[GGA-PBEsol] orthorhombic Ag₂GeTe₃ (#44): formation energy = -0.02 eV/atom